Calculations on dhcp Pd with RPA@r²SCAN yield an energy relative to the fcc structure of 22.98 meV/atom.